Computed values

P-43m Cu3TaS4(110) on P63/mmc WS2(0001) by r2SCAN+rVV10 with HSE06 band edges => valence band offset Ev(Cu3TaS4) − Ev(WS2) 0.341 eV, conduction band offset Ec(Cu3TaS4) − Ec(WS2) 1.68 eV
monoclinic TiS3(10-1)/tetragonal MgF2(110) heterojunction, coincidence cell 2 by r2SCAN+rVV10 with HSE06 band edges => valence band offset Ev(TiS3) − Ev(MgF2) 5.80 eV, conduction band offset Ec(TiS3) − Ec(MgF2) -2.74 eV